Calculated properties

co-substituted Cu5Sn4 (Pt on 5/15 Cu sites, Pb on 5/12 Sn sites) by r2SCAN (remark: it fails the test of stability) => ΔV/V on formation from the elements -6.26 %, enthalpy of formation from the elements -0.183 eV/atom, E(compound) − E(competing phases) 0.084 eV/atom
hexagonal close-packed Pt by r2SCAN => energy above the convex hull 62 meV per atom, cohesive energy Ec 5.62 eV/atom, DOS at EF 1.56 per eV per atom, bare electronic specific heat coefficient γ 3.69 mJ/(mol K²), volumetric mass density 21.02 g cm⁻³, E_form (SOC) 0.055 eV/atom [expt.: Pt (Fm-3m): cohesive energy = 5.84 eV per atom (0 K), Sommerfeld coefficient = 6.72 mJ/(mol K²); Pt (fcc, Fm-3m): density = 21.4 g/cm³ (293 K)]
Al1 Nb6 V1 in Pm-3 by r2SCAN => energy above the convex hull 24 meV per atom, cohesive energy Ec 5.98 eV/atom, DOS at EF 0.86 per eV per atom, bare electronic specific heat coefficient γ 16.24 mJ/(mol K²), volumetric mass density 7.61 g cm⁻³
Ba1 O3 Sr2 in P-3m1 by r2SCAN => entropy at 298.15 K 180.36 J/(mol K)
Mn5 W1 in F-43m by r2SCAN => energy above the convex hull 147 meV per atom, cohesive energy Ec 3.87 eV/atom, DOS at EF 0.69 per eV per atom, bare electronic specific heat coefficient γ 9.72 mJ/(mol K²), volumetric mass density 9.92 g cm⁻³, E_form (SOC) 0.152 eV/atom
Ir1 Ni2 Sc1 in P4/mmm by r2SCAN => energy above the convex hull 84 meV per atom, cohesive energy Ec 5.59 eV/atom, DOS at EF 0.72 per eV per atom, bare electronic specific heat coefficient γ 6.76 mJ/(mol K²), volumetric mass density 10.98 g cm⁻³, E_form (SOC) -0.471 eV/atom
Cu2 Pd5 Th1 in I4/mmm by r2SCAN => energy above the convex hull 0.0 meV per atom, cohesive energy Ec 4.84 eV/atom, DOS at EF 0.22 per eV per atom, bare electronic specific heat coefficient γ 4.08 mJ/(mol K²), volumetric mass density 11.72 g cm⁻³, E_form (SOC) -0.567 eV/atom
Ge1 Mo3 Si5 in I4mm, +2% (110) biaxial strain by PBEsol+DMFT => electronic heat capacity coefficient 1.962 mJ/(mol K²)